First-principles data

Formula	Space group	Case	Theory	Remark	net spin moment [μB per atom]
CsFeF6	R-3m	on the lattice of CsOsF6	B1WC	-	0.38
LaCo	P63/mmc	-	WC	doubtful	0.27